Simulation summary

formula; space group; case; functional; remark; result
Mg2NbN3; C2/c, #15; vacant niobium site; r2SCAN with HSE06 band edges; further charges may be stable; "transition level (3+/1+) above Ev 0.89 eV; transition level (3+/1+) below Ec 1.42 eV; transition level (1+/4−) above Ev 1.55 eV; transition level (1+/4−) below Ec 0.76 eV; transition level (4−/5−) above Ev 2.28 eV; transition level (4−/5−) below Ec 0.03 eV"
Cs3ZnH5; I4/mcm, #140; vacant cesium site, site 8h at 0.18 0.68 0; r2SCAN with HSE06 band edges; further charges may be stable; "acceptor level (0/1−) above Ev 0.63 eV; acceptor level (0/1−) below Ec 3.08 eV"